Simulation summary

Compound, Symmetry, Functional, Remark, Total magnetic moment [μB per formula unit]
lanthanum cobalt nitride (La3Co2N6), I4/mmm, PBEsol, another spin order may be lower, 1.84
strontium zirconium nitride (Sr7ZrN6), Pbcn, r²SCAN, -, 0.00
strontium calcium hafnium oxide (Sr3CaHf4O12), Pm, r²SCAN, -, 0.00
Pd2TiAl intermetallic, P4/mmm, r²SCAN, -, 0.00
Li2BeSiO4, Pc, r²SCAN, -, 0.00
HfMnRhFe intermetallic, P4_222, mBEEF, another spin order may be lower, 4.59
lanthanum bismuth oxide (La2Bi4O9), C2, r²SCANh, -, 0.00
HgSnBi2 intermetallic, R-3m, r²SCAN+rVV10, -, 0.00
cesium thorium arsenide (Cs2ThAs2), Ibam, r²SCAN+rVV10, -, 0.00
NbVAu intermetallic, Fmm2, r²SCAN, -, 0.00
rubidium silver niobium selenide (Rb2AgNbSe4), Fddd, r²SCAN+rVV10, -, 0.00
KAg2SbO4, P4122, r²SCAN, -, 0.00
Ti4WC4N, C2/m, r²SCAN, -, 0.00
TlGd(PO4)2, I-4m2, r²SCAN, -, 7.00
full-Heusler TiMn2Ge, -, vdW-DF-cx, -, 1.94
vanadium selenide (VSe2), R-3m, r²SCAN+D3(BJ)-ATM, -, 1.07
Ca2Ag5Zn5 intermetallic, Pmmm, r²SCAN+rVV10, -, 0.00
SmSI, Pca2_1, PBE, 4f moments left out, 0.00
vanadium ruthenium oxide (VRuO3), R32, PBEsol, another spin order may be lower, 0.83
potassium copper zirconium telluride (KCuZrTe3), Cmcm, HSE06+D3, -, 0.00
Hg3HfSe2Cl6, P21/c, r²SCAN+rVV10, -, 0.00
Sr2VO3, C2/m, PBEsol, -, 0.00
FeCo3Al4, P4/mmm, WC, -, 0.28
ErOI, P4/nmm, HSE06+D3, 4f moments left out, 0.00
platinum zinc germanide (Pt5ZnGe), P4/mmm, r²SCAN, -, 0.00
vanadium sulfide (V8S7), Pm, r²SCAN, -, 0.00
uranium copper silicide (UCu2Si2), I4/mmm, PBEsol+SOC, -, 0.00
platinum lead antimonide (Pt4PbSb7), R3, r²SCAN, -, 0.00
Tl3SbTeSe2, P21, r²SCAN+rVV10, -, 0.00
Rb4Ag13 intermetallic, R-3m, r²SCAN+rVV10, -, 0.00
praseodymium nickel manganese oxide (Pr2NiMnO6), P2_1/c, r²SCAN, 4f moments left out, 5.0
manganese cobalt vanadium oxide (MnCoV4O12), C2, PBE+U, -, 2.00